V2O3 (C2/c), start: r²SCAN+U
functional: spin-polarised G₀W₀@r²SCAN+U (with PBEsol+U's spin-orbit coupling added)
r²SCAN+U-based G₀W₀ fundamental gap including spin–orbit interaction: 1.14 eV
conduction-band-edge exchange splitting ΔEex (G₀W₀/r²SCAN+U, with SOC): 0.00 eV
separation between the conduction band edge and the lowest unoccupied d state (G0W0+SOC, r2SCAN+U starting point): 0.00 eV

WTe2 (C2/m, monoclinic)
functional: r²SCAN+rVV10
CIELAB lightness: 68
CIELAB red-green coordinate a*: -1
CIELAB b*: -3
CIELAB chroma C*: 3